DFT results

At the r2SCAN meta-GGA level, Ag24CoP24S23 [P1] shows a unit cell volume of 1488 Å³, a number of formula units Z of 1 and a volume per atom of 20.66 Å³.

According to SevenNet-0 (machine-learned potential), Zn2SnGeAs4 [Ama2] has a unit cell volume of 801.0 Å³ and a number of atoms in the cell of 32.

At the r²SCAN+rVV10 level, RbCuPdS5 [P2_1/m] shows a unit cell volume (Z = 2) of 344.8 Å³ and a volume per atom of 21.55 Å³.

According to MACE-MPA-0 (machine-learned potential), PbZnSn2Se4 [Pmmm] has a unit cell volume of 208.8 Å³ and a number of formula units Z of 1.

At the DFT (PBEsol) level, MnFe [Pm-3m] shows a unit cell volume (2 atoms) of 21.30 Å³ and a volume per atom of 10.65 Å³.

According to HSE06 hybrid DFT, CdZn5S6 [R3] has a unit cell volume (hexagonal axes) of 748.8 Å³, a number of formula units Z of 3 and a volume per atom of 20.80 Å³.

At the r²SCAN+rVV10 level, NaSb [P21/c] shows a unit cell volume of 466.7 Å³ and a number of atoms in the cell of 16.

At the DFT (PBEsol) level, ScAlP2 [P-4m2] shows a unit cell volume (Z = 1) of 91.63 Å³ and a volume per atom of 22.91 Å³.